PET-OMAD-S (machine-learned potential) predicts that Sc4Pt4BiSb3 (space group P-43m) has a directionally averaged linear coefficient of thermal expansion (CTE) at 300 K of 8.852 10⁻⁶/K, an average Grüneisen parameter at 300 K of 1.627, a heat capacity at 300 K under constant pressure of 288.2 J/(mol K) and an entropy at 298.15 K of 431.0 J/(mol K).
DFT (r2SCAN) gives K2Ta3WO12 (space group R-3m) an energy above the convex hull of 96 meV atom⁻¹, an E_coh per atom of 6.43 eV per atom, a DOS at the Fermi level of 0.38 per eV per atom, a bare Sommerfeld coefficient of 16.0 mJ/(mol K²), a ρ of 5.87 g/cm^3 and a formation energy with SOC of -2.671 eV per atom.
DFT (r2SCAN) predicts that CdGa4As4S (space group R3m) has a C_v(50 K) of 71 J/(mol K), a C_v(100 K) of 147 J/(mol K), a C_v(200 K) of 213 J/(mol K), a C_v(298 K) of 232 J/(mol K), a C_v(600 K) of 245 J/(mol K) and a C_v(1000 K) of 248 J/(mol K).
PBEsol+DMFT gives CrW3 (space group Immm) a Sommerfeld constant of 5.760 mJ/(mol K²).
r²SCAN+U predicts that Ca3LaTi4O12 (space group Pm) has an energy above the convex hull of 0.0 meV atom⁻¹, a DOS at the Fermi level of 0.15 per eV per atom, a bare Sommerfeld coefficient of 7.2 mJ/(mol K²) and a ρ of 4.64 g/cm^3.
PBEsol+DMFT predicts that LaCoRhPt3 (space group Imma) (remark: not the ground state) has a Sommerfeld constant of 40.416 mJ/(mol K²).
DFT (r2SCAN) predicts that La6Ag3N2 (space group I4/mmm) has an energy above the convex hull of 81 meV atom⁻¹, an E_coh per atom of 4.44 eV per atom, a DOS at the Fermi level of 0.98 per eV per atom, a bare Sommerfeld coefficient of 25.5 mJ/(mol K²) and a ρ of 6.44 g/cm^3.
DFT (r2SCAN) gives La3Mg7Sn4 (space group C2/m) an energy above the convex hull of 12 meV atom⁻¹, an E_coh per atom of 3.15 eV per atom, a DOS at the Fermi level of 0.29 per eV per atom, a bare Sommerfeld coefficient of 9.7 mJ/(mol K²), a ρ of 4.80 g/cm^3 and a formation energy with SOC of -0.519 eV per atom.
DFT (r2SCAN) gives PtInGa4 (space group P21/m) an energy above the convex hull of 76 meV atom⁻¹, an E_coh per atom of 3.48 eV per atom, a DOS at the Fermi level of 0.30 per eV per atom, a bare Sommerfeld coefficient of 4.26 mJ/(mol K²), a ρ of 8.82 g/cm^3 and a formation energy with SOC of -0.239 eV per atom.
DFT (r2SCAN) gives Fe2RhPt2 (space group C2/m) an energy above the convex hull of 46 meV atom⁻¹, an E_coh per atom of 5.47 eV per atom, a DOS at the Fermi level of 0.58 per eV per atom, a bare Sommerfeld coefficient of 6.90 mJ/(mol K²), a ρ of 14.31 g/cm^3 and a formation energy with SOC of -0.237 eV per atom.
PBEsol+DMFT gives Zr2Ti3O5 (space group C2/m) a Sommerfeld constant of 13.48 mJ/(mol K²).
DFT (r2SCAN) predicts that NaAgZr2F11 (space group P-1) has a C_v(50 K) of 87 J/(mol K), a C_v(100 K) of 178 J/(mol K), a C_v(200 K) of 276 J/(mol K), a C_v(298 K) of 320 J/(mol K), a C_v(600 K) of 358 J/(mol K) and a C_v(1000 K) of 368 J/(mol K).